Calculated properties

Crystal, Symmetry, Method, Result
ScTi2, Pmmn, DFT (r2SCAN), states at the Fermi level per eV per atom of its element (Sc 3d) 0.46; states at the Fermi level per eV per atom of its element (Ti 3d) 0.65
TiCuSn, P63/mmc, DFT (r2SCAN), states at the Fermi level per eV per atom of its element (Ti 3d) 0.85; states at the Fermi level per eV per atom of its element (Cu 3d) 0.064; states at the Fermi level per eV per atom of its element (Sn 5s) 0.005; states at the Fermi level per eV per atom of its element (Sn 5p) 0.065
AuSn4As2, P-1, r2SCAN+rVV10, states at the Fermi level per eV per atom of its element (Au 5d) 0.088; states at the Fermi level per eV per atom of its element (Sn 5s) 0.094; states at the Fermi level per eV per atom of its element (Sn 5p) 0.37; states at the Fermi level per eV per atom of its element (As 4s) 0.043; states at the Fermi level per eV per atom of its element (As 4p) 0.27
LaRh3Si7, R-3c, DFT (r2SCAN), states at the Fermi level per eV per atom of its element (La 5d) 0.061; states at the Fermi level per eV per atom of its element (La 4f) 0.024; states at the Fermi level per eV per atom of its element (Rh 4d) 0.085; states at the Fermi level per eV per atom of its element (Si 3p) 0.065
Mn2PtAu6, C2/m, DFT (r2SCAN), states at the Fermi level per eV per atom of its element (Mn 3d) 0.23; states at the Fermi level per eV per atom of its element (Pt 5d) 0.27; states at the Fermi level per eV per atom of its element (Au 5d) 0.073
Ba2AuAt, R-3m, r2SCAN+rVV10, states at the Fermi level per eV per atom of its element (Ba 5d) 0.32; states at the Fermi level per eV per atom of its element (Au 5d) 0.007; states at the Fermi level per eV per atom of its element (At 6p) 0.021
Hf2Ti3P2, C2/m, DFT (r2SCAN), states at the Fermi level per eV per atom of its element (Hf 5d) 0.54; states at the Fermi level per eV per atom of its element (Ti 3d) 0.99; states at the Fermi level per eV per atom of its element (P 3p) 0.068
Cu8As2P, Immm, DFT (r2SCAN), states at the Fermi level per eV per atom of its element (Cu 3d) 0.087; states at the Fermi level per eV per atom of its element (As 4s) 0.050; states at the Fermi level per eV per atom of its element (As 4p) 0.38; states at the Fermi level per eV per atom of its element (P 3p) 0.29
NbNi6Cu5, P2/m, DFT (r2SCAN), states at the Fermi level per eV per atom of its element (Nb 4d) 0.67; states at the Fermi level per eV per atom of its element (Ni 3d) 0.52; states at the Fermi level per eV per atom of its element (Cu 3d) 0.14
Sc3MgGa12, P4/mmm, DFT (r2SCAN), states at the Fermi level per eV per atom of its element (Sc 3d) 0.60; states at the Fermi level per eV per atom of its element (Ga 4s) 0.13; states at the Fermi level per eV per atom of its element (Ga 4p) 0.26
MgRhCuIn, F-43m, DFT (r2SCAN), states at the Fermi level per eV per atom of its element (Rh 4d) 0.68; states at the Fermi level per eV per atom of its element (Cu 3d) 0.098; states at the Fermi level per eV per atom of its element (In 5s) 0.071; states at the Fermi level per eV per atom of its element (In 5p) 0.50
W5RuIr6, Immm, DFT (r2SCAN), states at the Fermi level per eV per atom of its element (W 5d) 0.54; states at the Fermi level per eV per atom of its element (Ru 4d) 0.93; states at the Fermi level per eV per atom of its element (Ir 5d) 0.31